Computed values

1. K2C3O3N3H (Cmcm): r2SCAN heat capacity at 50 K and constant volume 48 J/(mol K), heat capacity at 100 K and constant volume 92 J/(mol K), heat capacity at 200 K and constant volume 133 J/(mol K), heat capacity at 298 K and constant volume 164 J/(mol K), heat capacity at 600 K and constant volume 228 J/(mol K), heat capacity at 1000 K and constant volume 264 J/(mol K)
2. Ti6Ge5 (Ibam): r2SCAN heat capacity at 50 K and constant volume 51 J/(mol K), heat capacity at 100 K and constant volume 145 J/(mol K), heat capacity at 200 K and constant volume 227 J/(mol K), heat capacity at 298 K and constant volume 251 J/(mol K), heat capacity at 600 K and constant volume 268 J/(mol K), heat capacity at 1000 K and constant volume 272 J/(mol K)
3. Ag7NiF12 (R-3): r2SCAN+U heat capacity at 50 K and constant volume 168 J/(mol K), heat capacity at 100 K and constant volume 298 J/(mol K), heat capacity at 200 K and constant volume 418 J/(mol K), heat capacity at 298 K and constant volume 458 J/(mol K), heat capacity at 600 K and constant volume 488 J/(mol K), heat capacity at 1000 K and constant volume 494 J/(mol K)
4. Sm3Ga5O12 (Ia-3d): r2SCAN heat capacity at 50 K and constant volume 52 J/(mol K), heat capacity at 100 K and constant volume 152 J/(mol K), heat capacity at 200 K and constant volume 304 J/(mol K), heat capacity at 298 K and constant volume 384 J/(mol K), heat capacity at 600 K and constant volume 464 J/(mol K), heat capacity at 1000 K and constant volume 486 J/(mol K)